First-principles data

Q: What does VASP (HSE06) give for diamond (111) terminated with ⅓ ML each of F, NH2 and OLi?
A: The EA is -2.94 eV.